Calculated properties

| crystal | symmetry | system | method | remark | result |
|---|---|---|---|---|---|
| K2Zr(BO3)2 | R-3m | B vacancy, in the growth that favours it most | r²SCAN with HSE06 band edges | - | formation energy with Fermi level at valence band top (charge +2) 1.54 eV; formation energy with Fermi level at valence band top (charge +1) 2.10 eV; formation energy with Fermi level at valence band top (charge 0) 4.17 eV; formation energy with Fermi level at valence band top (charge -1) 5.92 eV; formation energy with Fermi level at valence band top (charge -2) 8.30 eV; formation energy with Fermi level at valence band top (charge -3) 10.93 eV |
| CuNbTe$_{2}$ | P2$_{1}$/m | paired Cu-on-Nb and Nb-on-Cu antisites, charge: 0 | r2SCAN | - | energy to exchange two nearby atoms 2.29 eV |
| KBaHfWO$_{6}$ | F-43m | - | r²SCAN+rVV10 | - | energy of formation -3.0 eV per atom |
| RhCoNi$_{4}$Al$_{6}$ | Pmm2 | Zn atom occupying a Ni lattice site (site 4 of 4), 1/8 substitution | BEEF-vdW | doubtful: it includes the strain energy of another functional's geometry | substitution energy 1.5 eV |
| Ni-diopside (CaNiSi$_{2}$O$_{6}$) | - | - | r²SCAN+U | - | energy above hull 0.0 meV/atom; density 3.81 g/cm³ |
| LaMg3Pd2 | P6/mmm | - | r2SCAN | - | site moments (La) 0.11 μB; site moments (Pd) 0.04 μB |
| Pb$_{2}$MgSnTe$_{4}$ | P2/m | - | r2SCAN | without LO-TO splitting | top optical phonon 160 cm⁻¹ |
| MgZnAl3 | P21/m | - | r2SCAN | - | width of hyperbolic range 0.00 eV; mean interband ε2 from 800 to 2500 nm 98 |
| TiTa$_{5}$Sn$_{2}$ | P-4m2 | - | r2SCAN | - | resistivity times mean free path along worst axis 16.5 ×10⁻¹⁶ Ω m² |
| Zr4C2BiSb | P-6m2 | - | r2SCAN | - | interband ε2 (0.5 eV) 45; interband ε2 (0.75 eV) 35; interband ε2 (1 eV) 28; interband ε2 (1.25 eV) 24; interband ε2 (1.5 eV) 23; interband ε2 (2 eV) 15 |
| Au$_{5}$Ag$_{4}$Sn | P3m1 | - | LDA | - | density of states within about 0.2 eV of the Fermi level 0.282 states/eV per atom |
| bismuth copper oxyselenide | P4/nmm | F atom occupying an O lattice site, at the defect's most favorable μ limit | r²SCAN with HSE06 band edges | - | formation energy with Fermi level at valence band top (charge 0) 1.20 eV; formation energy with Fermi level at valence band top (charge -1) 2.88 eV |
| Zr$_{3}$Ru$_{12}$AlC$_{4}$ | P4/mmm | (100)-oriented surface | r2SCAN | on the ZrRu2Al side of (100), next to Ru and Zr | barrier to splitting adsorbed N2 in r2SCAN 1.92 eV; transition-state energy for splitting N2 in r2SCAN -0.23 eV; energy of N2's fragments side by side in r2SCAN -0.76 eV |
| YZrSi | P4/nmm | - | r2SCAN | - | states at the Fermi level per eV per atom of its element (Y 4d) 0.74; states at the Fermi level per eV per atom of its element (Zr 4d) 1.00; states at the Fermi level per eV per atom of its element (Si 3p) 0.21 |
| CdHg3Te4 | R3m | - | PBEsol | doubtful | mean lattice thermal conductivity at 300 K 1.642 W/(m K); lattice thermal conductivity along the c axis at 300 K 1.285 W/(m K); mean lattice thermal conductivity at 300 K with a single isotope of each element 1.650 W/(m K) |
| rutile-type manganese(II) fluoride | - | (110)-oriented surface, top layer F, then Mn$_{2}$F$_{2}$ | r²SCAN+U | - | outer atoms move out from slab middle (F) -0.06 Å |
| ScCoIn | Cmcm | - | r2SCAN | - | unscreened plasma energy of free electrons 3.68 eV; least unscreened plasma energy over polarisations 3.41 eV; lowest plasmon 13.10 eV; sunlight absorbed by an opaque piece 49 %; daylight through a 10 nm film 27 %; width of hyperbolic range 0.00 eV |
| TiMo$_{5}$ | P2/m | - | HSE06 | - | volume 15 Å³ per atom |
| Mg$_{2}$NbCu$_{3}$ | P4/mmm | - | HSE06 | - | lowest optical phonon at the zone centre (negative if imaginary) 95.98 cm⁻¹ |
| CaGa4O7 | C2/c | - | Boltzmann equation in r²SCAN | - | share of the lattice thermal conductivity that is tunnelling between modes at 300 K by the Boltzmann equation in r2SCAN 6.73 %; ratio of the best direction's lattice thermal conductivity to the worst's at 300 K by the Boltzmann equation in r2SCAN 1.58; lattice thermal conductivity in its worst direction at 300 K by the Boltzmann equation in r2SCAN 6.06 W/(m K); mean width of the phonons, as a share of their frequency, at 300 K by the Boltzmann equation in r2SCAN 1.32 %; mean lattice thermal conductivity in r2SCAN at 300 K 7.23 W/(m K) |
| Ta$_{2}$FeZn | P4/mmm | - | r2SCAN | - | lowest optical phonon at the zone centre (negative if imaginary) 103.8 cm⁻¹ |
| Li$_{2}$ThP$_{2}$ | P-3m1 | absolute temperature 600 K | r2SCAN | - | median free path (heat carriers) 26 nm; median speed (heat carriers) 2.6 km/s; median lifetime (heat carriers) 8.7 ps |
| TlFe$_{2}$Br$_{6}$Cl$_{2}$ | P-3 | - | r²SCAN+U+rVV10 | - | volume 34 Å³ per atom |
| Sr$_{2}$AgCuSe$_{2}$F$_{2}$ | P-4m2 | free carriers (electrons) | r²SCAN + SOC | - | Seebeck coefficient at 900 K (doping 1e+18 per cm³) -488 μV/K; Seebeck coefficient at 900 K (doping 1e+19 per cm³) -294 μV/K; Seebeck coefficient at 900 K (doping 1e+20 per cm³) -124 μV/K |